Calculated properties

BaGa3LaO7 (space group Cmm2) / HSE06 / high-frequency dielectric constant ε∞ 3.30 / optical refractive index 1.82 / birefringence magnitude 0.029 / electronic zero-frequency reflectivity R(0) 0.084 / electronic polarizability volume 18.7 Å³ per formula unit
Al4Co2CuPt (space group I4/mmm) / r2SCAN / theoretical density 7.906 g/cm3 / average nearest-neighbor distance 2.548 angstrom / lattice parameter a 5.797 angstrom / c-axis length 6.054 angstrom / mean separation ⟨d⟩ between copper and its 8 closest neighbors 2.548 angstrom / mean separation ⟨d⟩ between cobalt and its 8 closest neighbors 2.548 angstrom